formula, space group, system, theory, zero phonon line (hole capture at charge -1) [eV], relaxation energy (hole capture at charge -1) [eV], mean phonon energy (hole capture at charge -1) [meV], lower bound on the Huang Rhys factor (hole capture at charge -1), classical barrier to nonradiative capture (hole capture at charge -1) [eV], emission peak if radiative (hole capture at charge -1) [eV]
FeSi4P4, P1, Fe vacancy, r2SCAN with HSE06 band edges, 1.45, 0.17, 34, 5.0, 2.44, 1.28